First-principles data

rev-vdW-DF2 predicts that CuSnCl3 [R-3c] has a volume of the unit cell (hexagonal axes, 30 atoms) of 802.8 Å³.
PBEsol gives Pb2SnSTe2 [P-3m1] a cell volume V of 179.6 Å³, a number of atoms in the cell of 6 and a volume per atom of 29.93 Å³.
CHGNet 0.3.0 (machine-learned potential) gives MgTa2O5 [Cmcm] (remark: doubtful: it relaxed to a cell whose proportions differ from the given one's by over 8%) a unit cell volume of 448.1 Å³ and a number of atoms in the cell of 32.
PET-OMAD-S (machine-learned potential) gives Hf6CN3 [Pm] a volume of the unit cell of 138.0 Å³ and a number of atoms in the cell of 10.
PBEsol gives CoRh3As4 [Pm] a unit cell volume (8 atoms) of 117.7 Å³.
r2SCAN predicts that NaEuCr2O8 [I-4m2] has a volume of the unit cell of 327.1 Å³ and a number of formula units Z of 2.
PBEsol predicts that Zr2PtPdGa2 [Amm2] has a volume of the conventional unit cell (Z = 2) of 199.9 Å³.
r2SCAN predicts that Ac3Pd12ThS16 [Fm-3] has a unit cell volume of 2543 Å³, a number of atoms in the cell of 128 and a volume per atom of 19.87 Å³.
HSEsol predicts that Ru2Co3 [C2/m] (remark: doubtful) has a unit cell volume of 121.9 Å³, a number of atoms in the cell of 10 and a volume per atom of 12.19 Å³.
rigid-ion Morse (force field) predicts that Ba3Al2O6 [I4/mmm] has a unit cell volume (Z = 2) of 323.0 Å³.
r2SCAN predicts that Al4PAsSb2 [Cm] has a cell volume V (16 atoms) of 406.8 Å³.
revPBE predicts that Zn5Pb [R32] has a conventional cell volume (hexagonal axes, Z = 3) of 352.6 Å³ and a volume per atom of 19.59 Å³.
LDA gives La3Sn7 [Cmmm] a cell volume of 534.4 Å³ and a number of atoms in the cell of 20.
r2SCAN predicts that Fe4AlGe3 [R3] has a unit cell volume (hexagonal axes) of 308.9 Å³ and a number of formula units Z of 3.
PBE predicts that Pd3InBiSe2 [R-3m] has a conventional cell volume (hexagonal axes, Z = 3) of 454.0 Å³.
r2SCAN gives Nb5Ni2 [I4/mmm] a cell volume of 222.9 Å³ and a number of formula units Z of 2.
PBEsol gives TiAl3N4 [Pm] a unit cell volume of 87.28 Å³, a number of atoms in the cell of 8 and a volume per atom of 10.91 Å³.
r2SCAN gives In5GaN6 [C222] a unit cell volume of 355.7 Å³ and a number of formula units Z of 2.
r²SCAN+rVV10 gives Tl4V2O7 (thallium pyrovanadate) [R-3m] a unit cell volume (hexagonal axes) of 858.8 Å³ and a number of formula units Z of 3.
MACE-MPA-0 (machine-learned potential) gives MnSnSe3 [R3] a volume of the conventional unit cell (hexagonal axes) of 745.6 Å³ and a number of formula units Z of 6.
HSEsol predicts that ZnAg3 [Pm-3m] has a cell volume V of 64.66 Å³ and a number of atoms in the cell of 4.
mBEEF predicts that ordered In0.25Ga0.25Al0.5Sb0.75As0.25 [Cm] has a cell volume V (16 atoms) of 462.4 Å³.
r2SCAN gives CaGa2Ge2 [P-3m1] a volume of the conventional unit cell (Z = 1) of 108.2 Å³.
HSE06 predicts that ZrNiSn (zirconium nickel tin) [P6_3mc] has a volume of the conventional unit cell (6 atoms) of 109.6 Å³.
BEEF-vdW predicts that Mg6Pd2AlGa [Pmm2] (remark: doubtful: it relaxed to a cell whose proportions differ from the given one's by over 8%) has a unit cell volume of 195.4 Å³, a number of formula units Z of 1 and a volume per atom of 19.54 Å³.
PBE predicts that K3LaF6 [P2_1/c] has a unit-cell volume (Z = 2) of 417.8 Å³.
r2SCAN gives La2MgCo5B2 [P4/mbm] a unit cell volume of 282.8 Å³ and a number of formula units Z of 2.
r2SCAN predicts that Fe2Zn3 [I4/mmm] has a volume of the conventional unit cell (10 atoms) of 128.5 Å³.
r²SCAN+D3(BJ) gives Bi2Sb2S3Te3 [Pm] a unit cell volume of 301.4 Å³ and a number of formula units Z of 1.
PBE gives PbIBr [P4/nmm] a conventional cell volume of 228.8 Å³ and a number of atoms in the cell of 6.
AM05 predicts that Ti2CoIr3 [R-3m] has a volume of the unit cell (hexagonal axes) of 260.1 Å³, a number of formula units Z of 3 and a volume per atom of 14.45 Å³.
r2SCAN predicts that KCu3Co4O12 [Im-3] has a volume of the conventional unit cell of 354.8 Å³ and a number of atoms in the cell of 40.